| compound | symmetry | functional | remark | result |
|---|---|---|---|---|
| Zr2VSi2 | P4/mbm | DFT-PBEsol | - | unit cell volume 165.5 Å³; number of atoms in the cell 10 |
| Pr2Pd2O7 (praseodymium palladium oxide) | Fd-3m, #227 | DFT-r2SCAN | - | volume of the unit cell 1140 Å³; number of atoms in the cell 88 |
| Yb2MgSi2 | P4/mbm | r2SCAN+rVV10 | - | cell volume V 214.7 Å³; number of formula units Z 2; volume per atom 21.47 Å³ |
| YNbF6 (yttrium niobium fluoride) | P21/m, #11 | r2SCAN+rVV10 | - | unit-cell volume 702.2 Å³; number of formula units Z 6 |
| intermetallic LiPt | P-6m2, #187 | DFT-PBEsol | - | unit-cell volume 26.92 Å³; number of atoms in the cell 2; volume per atom 13.46 Å³ |
| MnTiF6 (manganese titanium fluoride) | Fm-3m, #225 | MS-B86bl | - | unit cell volume 520.0 Å³; number of formula units Z 4 |
| Mn2Cu2N (manganese copper nitride) | P4/mmm, #123 | DFT-PBEsol | - | cell volume 55.75 Å³; number of formula units Z 1 |
| Sc3Bi2Te | P-3m1 | HSE12 | - | conventional cell volume 157.4 Å³; number of formula units Z 1 |
| GaAl5As6 | P3m1 | PET-MAD-S 1.6+D3(BJ) (machine-learned potential) | - | unit cell volume 271.1 Å³; number of formula units Z 1 |
| LuScHf2Ge8 (lutetium scandium hafnium germanide) | Cm, #8 | r2SCAN+SOC | - | cell volume V (24 atoms) 441.7 Å³; volume per atom 18.40 Å³ |
| Ca2ScReO6 (calcium scandium rhenium oxide) | Fm-3m, #225 | SevenNet-l3i5 (machine-learned potential) | - | unit cell volume 513.4 Å³; number of formula units Z 4 |
| WC-type NbN | - | DFT-r2SCAN | - | unit cell volume 21.72 Å³; number of atoms in the cell 2; volume per atom 10.86 Å³ |
| monoclinic ZrO2 | P21/c | PET-OMat-S (machine-learned potential) | - | unit cell volume 144.5 Å³; number of formula units Z 4 |
| ZrNiSb (zirconium nickel antimonide) | Pnma, #62 | DFT-PBE | - | volume of the unit cell (12 atoms) 217.0 Å³ |
| intermetallic IrBi3 | Pnma, #62 | r2SCAN+D4 | - | unit cell volume (16 atoms) 440.2 Å³ |
| KCrO2 (potassium chromium oxide) | P63/mmc, #194 | DFT-PBEsol | not the ground state | unit cell volume 94.23 Å³; number of formula units Z 2 |
| La2PdSi3 | Imm2 | DFT-r2SCAN | - | conventional cell volume 262.7 Å³; number of formula units Z 2 |
| ordered YGaAl0.5In0.5N3 | P1, #1 | DFT (LDA) | - | volume of the conventional unit cell 159.6 Å³; number of atoms in the cell 12; volume per atom 13.30 Å³ |
| Pb2FeNbO6 | P4/mmm | DFT-r2SCAN | - | unit-cell volume (Z = 1) 128.4 Å³ |
| CaRhN (calcium rhodium nitride) | P42/mmc, #131 | PET-OMAD-S (machine-learned potential) | - | conventional cell volume 92.59 Å³; number of formula units Z 2 |
| InGaAlSbAs2 | Pm | PET-OMat-S+D3(BJ) (machine-learned potential) | - | volume of the conventional unit cell (Z = 2) 320.0 Å³ |
| TlTiSe2 (thallium titanium selenide) | C2/c, #15 | DFT-r2SCAN | - | conventional cell volume 481.2 Å³; number of atoms in the cell 16 |
| intermetallic TaMo2 | P-3m1, #164 | DFT-r2SCAN | - | volume of the conventional unit cell 48.93 Å³; number of formula units Z 1; volume per atom 16.31 Å³ |
| cubic LaAlO3 | Pm-3m, #221 | r2SCAN+D3(BJ) | - | volume of the unit cell 54.10 Å³; number of formula units Z 1 |